Crystal; Symmetry; System; Theory; Remark; Result; measured
Li2O; Fm-3m; +1% [001] uniaxial strain; PBEsol; -; "ΔE vs. the undeformed cell 0.334 meV atom⁻¹; longitudinal stress in uniaxial tension (+) or compression (−) 2.038 GPa"; -
VN2S6; R3; -; LDA; doubtful: this method may have relaxed the cell to another structure than the given one; lowest zone-center optical phonon frequency (negative if imaginary) 99.65 cm-1; -
Li3NpTi2Se6; C2/m; -; HSE06; -; computed Eg (direct) 1.19 eV; -
LiI; Fm-3m; -; rVV10; -; computed energy gap 4.13 eV; band gap 6.1 eV (rock salt, mostly low-temperature values)
wurtzite BeO; -; B_Be-B_Be pair; PBE0; "the host may rearrange around B_Be–B_Be(-4); B_Be–B_Be(-4) may not be converged"; (−2/−4) level relative to the valence band maximum 8.22 eV; -
Li2LaCeO2Se2; P4mm; -; r2SCAN; -; effective mass of conduction electrons within the a–b plane 4.5 m_0; -
CaCuScSeS2; Cmcm; mobile holes (h⁺); HSE06 + SOC; -; "peak thermoelectric power factor per relaxation time at 300 K 9.4 ×10¹⁰ W/(m K² s); peak thermoelectric power factor per relaxation time at 600 K 28 ×10¹⁰ W/(m K² s); peak thermoelectric power factor per relaxation time at 900 K 44 ×10¹⁰ W/(m K² s)"; -
LaFeGeN; P4/nmm; -; r2SCAN; -; E_f -0.82 eV/atom; -
Mo9NiSi6; I-42m; -; r2SCAN; -; electronic DOS at the Fermi energy 0.52 per eV per atom; -
Ag2InGaO4; P-3m1; -; r2SCAN; -; "root-mean-square displacement of Ag along one axis at 0 K 0.043 Å; root-mean-square displacement of In along one axis at 0 K 0.033 Å; root-mean-square displacement of Ga along one axis at 0 K 0.038 Å; root-mean-square displacement of O along one axis at 0 K 0.053 Å"; -
CoIn2; Fddd; under 10 GPa; vdW-DF-cx; -; electronic density of states near the Fermi level (within about 0.4 eV) 0.862 states/eV per atom; -
Y2PdSn; P2_1/m; -; r2SCAN; -; "reflectance (λ = 450 nm) 38 %; reflectance (λ = 550 nm) 51 %; reflectance (λ = 633 nm) 54 %; reflectance (λ = 650 nm) 55 %"; -